revPBE+D3 run on LaVI5O16 (P21/c) finished: cell volume = 1419 Å³, number of formula units Z = 4
SevenNet-0 (machine-learned potential) run on SrPdSi₂ (Cmcm) finished: volume of the conventional unit cell (16 atoms) = 330.7 Å³
MACE-MPA-0+D3(BJ) (machine-learned potential) run on tetragonal barium titanate (P4mm) finished: cell volume V = 65.19 Å³, number of atoms in the cell = 5
DFT (PBEsol) run on MgZrRuSn (F4̄3m) finished: unit cell volume (Z = 4) = 289.8 Å³
r²SCAN+rVV10 run on ZrIBr₂ (Ama2) finished: volume of the conventional unit cell = 535.7 Å³, number of formula units Z = 4, volume per atom = 33.48 Å³
r2SCAN meta-GGA run on ZrSiPo (P4/nmm) finished: unit cell volume = 148.8 Å³, number of formula units Z = 2
r²SCAN+rVV10 run on Sr2Pt3AuBi4 (P-4m2) finished: cell volume (Z = 1) = 258.0 Å³, volume per atom = 25.80 Å³
rev-vdW-DF2 run on GeP2 (Pa-3) finished: unit-cell volume (Z = 4) = 221.6 Å³
r2SCAN meta-GGA run on BaSmFe2O5 (P4/mmm) finished: volume of the unit cell (Z = 1) = 116.6 Å³, volume per atom = 12.96 Å³
DFT (PBEsol) run on Mg₄La₅Al (P4/mmm) finished: unit cell volume = 291.4 Å³, number of atoms in the cell = 10
SevenNet-0 (machine-learned potential) run on Ru₂NF₂Cl (Pmmm) (remark: doubtful: it relaxed to a cell whose proportions differ from the given one's by over 8%) finished: unit-cell volume (Z = 1) = 85.71 Å³, volume per atom = 14.29 Å³
r2SCAN meta-GGA run on epsilon-vanadyl phosphate (Cc) finished: cell volume (28 atoms) = 327.0 Å³, volume per atom = 11.68 Å³
AM05 run on NaNCO (R3̄) finished: unit cell volume (hexagonal axes) = 1373 Å³, number of formula units Z = 18, volume per atom = 19.07 Å³
r²SCAN+U run on Fe₄W₂O₉ (Cc) finished: unit cell volume = 673.2 Å³, number of formula units Z = 4
r²SCAN+rVV10 run on wurtzite cadmium telluride finished: unit-cell volume (Z = 2) = 139.3 Å³, volume per atom = 34.82 Å³
r2SCAN meta-GGA run on Mg₂RhGa₆ (P3̄m1) finished: volume of the conventional unit cell (9 atoms) = 154.1 Å³, volume per atom = 17.12 Å³